At the DFT-r2SCAN level, ScAg5 in P4/mmm shows a conventional cell volume (6 atoms) of 108.7 Å³.
At the PET-OMat-S (machine-learned potential) level, monoclinic VMoSi$_4$ in C2/m shows a cell volume V of 158.8 Å³, a number of formula units Z of 2 and a volume per atom of 13.23 Å³.
At the DFT-HSE06 level, tetragonal Y$_6$Fe$_4$AgAu in I4/mmm (remark: doubtful: it relaxed to a cell whose proportions differ from the given one's by over 8%) shows a unit cell volume of 557.0 Å³ and a number of formula units Z of 2.
At the DFT-HSE06 level, Rh2Pt7 in Fmmm shows a cell volume of 532.1 Å³, a number of atoms in the cell of 36 and a volume per atom of 14.78 Å³.
According to PET-OMat-S (machine-learned potential), hexagonal ReO$_3$ in P6$_3$22 has a unit cell volume (Z = 2) of 94.20 Å³ and a volume per atom of 11.77 Å³.
At the HISS level, tetragonal Ta$_2$ZrC$_2$Si in I4mm shows a unit cell volume (Z = 2) of 167.7 Å³.
At the GFN1-xTB (tight binding) level, tetragonal GeSi$_3$ in P$\bar{4}$m2 shows a volume of the unit cell of 90.21 Å³ and a number of formula units Z of 1.
At the Stillinger-Weber (force field) level, tetragonal ordered Cd$_{0.5}$Zn$_{0.5}$Se in P$\bar{4}$m2 shows a volume of the conventional unit cell (4 atoms) of 100.4 Å³.
According to DFT (LDA), tetragonal IrPtNiAl$_3$ in P4mm has a unit cell volume of 77.23 Å³ and a number of formula units Z of 1.
According to r2SCAN+rVV10, beta-HfNI has a cell volume V (hexagonal axes, Z = 6) of 370.6 Å³ and a volume per atom of 20.59 Å³.
According to r2SCAN+rVV10, Na2Ca2SiTe in R-3m has a volume of the conventional unit cell (hexagonal axes, 18 atoms) of 554.4 Å³.
According to MACE-MPA-0 (machine-learned potential), tetragonal MgTi$_2$Co$_3$ in P4/mmm has a volume of the unit cell (Z = 1) of 81.03 Å³.
At the DFT-PBEsol level, AlBN2 in P3m1 shows a conventional cell volume (Z = 1) of 32.87 Å³.
According to DFT-PBEsol, tetragonal Pb$_5$Cl$_2$Br$_8$ in P4/n has a volume of the conventional unit cell of 880.8 Å³ and a number of formula units Z of 2.
At the DFT-PBEsol level, TiTaFeNi in F-43m shows a conventional cell volume of 214.1 Å³ and a number of formula units Z of 4.
According to HISS, tetragonal HfAuSi$_2$ in P4/nmm has a volume of the unit cell (8 atoms) of 132.7 Å³ and a volume per atom of 16.59 Å³.
At the rVV10 level, cubic Cs$_2$KMnF$_6$ in Fm$\bar{3}$m shows a unit cell volume of 738.8 Å³ and a number of atoms in the cell of 40.
According to MACE-MPA-0 (machine-learned potential), Ti4NbCo5 in P4/mmm has a volume of the unit cell of 134.5 Å³, a number of atoms in the cell of 10 and a volume per atom of 13.45 Å³.
According to DFT-PBEsol, tetragonal Zr$_5$Te$_4$ in I4/m has a volume of the unit cell (18 atoms) of 438.1 Å³.
According to DFT-HSE06, rhombohedral LiScZr$_2$O$_6$ in R3 has a unit cell volume (hexagonal axes) of 358.2 Å³ and a number of formula units Z of 3.
According to DFT-PBEsol, hexagonal CaHf$_2$N$_3$ in P6$_3$/mmc has a cell volume (Z = 2) of 149.2 Å³.
According to DFT-PBEsol, Ti3W3Al2C4 in P-3m1 has a unit cell volume (Z = 1) of 145.3 Å³.
According to r2SCAN+rVV10, trigonal ordered Cd$_{0.5}$Hg$_{0.5}$S in P3m1 has a unit cell volume of 101.3 Å³ and a number of atoms in the cell of 4.
At the GAM level, monoclinic CsBe$_2$I$_5$ in C2 shows a volume of the conventional unit cell of 667.4 Å³, a number of atoms in the cell of 16 and a volume per atom of 41.71 Å³.
According to PET-OMAD-S (machine-learned potential), tetragonal CaScSb in P4/nmm has a conventional cell volume of 157.8 Å³ and a number of atoms in the cell of 6.
At the DFT-r2SCAN level, orthorhombic SrCa$_2$Rh in Cmcm shows a volume of the unit cell of 513.6 Å³ and a number of atoms in the cell of 16.
At the DFT-r2SCAN level, cubic Pd$_3$Bi$_2$S$_2$ in I2$_1$3 shows a unit cell volume of 591.4 Å³, a number of atoms in the cell of 28 and a volume per atom of 21.12 Å³.
At the HISS level, NiAuIn2 in R3m shows a unit cell volume (hexagonal axes, 12 atoms) of 231.1 Å³.
According to PBEsol+D3(BJ), orthorhombic Al$_5$BiAs$_2$Se$_3$ in Pmm2 has a unit cell volume (Z = 1) of 269.6 Å³.
According to OFR2, polar orthorhombic HfO$_2$ in Pca2$_1$ has a cell volume V (12 atoms) of 130.7 Å³.
At the HSE12 level, monoclinic TaSi$_4$C$_3$Ge$_2$ in Cm shows a cell volume (20 atoms) of 281.9 Å³ and a volume per atom of 14.10 Å³.
According to DFT-r2SCAN, ScBe2 in P6/mmm has a cell volume V of 41.40 Å³, a number of atoms in the cell of 3 and a volume per atom of 13.80 Å³.